- WS2 (tungsten disulfide) in Pa-3: revTPSS (remark: doubtful: it includes the strain energy of another functional's geometry) E − E_2H 749.1 meV per atom